We ran r2SCAN on Na3 O3 Sb1 (I-43m, No. 217) and found that its maximum thickness-shear-mode (TSM) coupling coefficient k² is 0.1 %, its largest effective transverse piezoelectric coefficient of a clamped film is 0.04 C m⁻² and its energy-harvesting figure of merit FOM_max is 0.03 GPa. When Cl7 Cu2 Sr2 (C2/m, No. 12) is calculated with r2SCAN+rVV10, the first-neighbor distance r(Cu–Cl) is 2.25 Å and the first-neighbor distance r(Sr–Cl) is 2.89 Å. We ran r2SCAN+rVV10 on ordered MgTe0.2Se0.8 (P3m1, No. 156) and found that its E_form is -1.35 eV/atom. When a Ca4 Hg1 Se5(11-23) slab (R3m, No. 160) is calculated with r2SCAN, the surface energy σ is 0.47 J/m^2.